Simulation summary

## Co-Ag-Cu-Ru compound Co2Ag2CuRu in C2/m
PBEsol+DMFT results
electronic specific-heat coefficient γ: 103.14 mJ/(mol K²)

## Sr-Sc-Bi compound SrScBi3 in Pbcm
r²SCAN+rVV10 results
ΔE_hull: 91 meV per atom
cohesive energy: 3.45 eV atom⁻¹
N(EF): 0.43 per eV per atom
γ_band: 5.05 mJ/(mol K²)
ρ: 8.01 g cm⁻³
E_form (SOC): -0.687 eV atom⁻¹

## W2V2CN3 in Pm, on the lattice of Nb2V2CN3
PBEsol+DMFT results
electronic specific-heat coefficient γ: 12.448 mJ/(mol K²)

## SrMo2O4(AsO4)2 in P21/c
r²SCAN results
vibrational entropy S_vib at T = 50 K: 29 J/(mol K)
vibrational entropy S_vib at T = 100 K: 95 J/(mol K)
vibrational entropy S_vib at T = 200 K: 228 J/(mol K)
vibrational entropy S_vib at T = 298 K: 338 J/(mol K)
vibrational entropy S_vib at T = 600 K: 581 J/(mol K)
vibrational entropy S_vib at T = 1000 K: 784 J/(mol K)